DFT results

Q: What does DFT-r2SCAN give for Tb6TcO12 (R-3)?
A: The unit cell volume (hexagonal axes) is 776.3 Å³ and the number of formula units Z is 3.

Task: estimate the DFT-r2SCAN result for Ti5VIr6 (Immm).
Answer: unit cell volume 353.5 Å³ and number of atoms in the cell 24